DFT results

Compound & Symmetry & Functional & Result & expt. \\
\hline
anatase TiO2 & I41/amd & PET-OMAD-S (machine-learned potential) & G$_{Hill}$ 54.05 GPa; E$_{Hill}$ 148.1 GPa; elastic stiffness constant C$_{11}$ 359.6 GPa; elastic stiffness constant C$_{12}$ 143.7 GPa; elastic stiffness constant C$_{13}$ 148.4 GPa; elastic stiffness constant C$_{33}$ 196.8 GPa & TiO2 (phase not stated): Young's modulus = 290 GPa (ceramic); TiO2 (rutile, P42/mnm): shear modulus = 112.4 GPa (298 K, isotropic average) \\
La5Cr3Tc3O18 & P3 & r²SCAN & formation energy per atom -2.8 eV atom⁻¹ & - \\
hexagonal C$_2$NbTa & P$\bar{6}$m2, hexagonal & r²SCAN & formation energy per atom -0.6 eV atom⁻¹ & - \\
monoclinic STeW & Cm, monoclinic & LDA & harmonic mean of the directional hole effective masses 0.916 m_e & - \\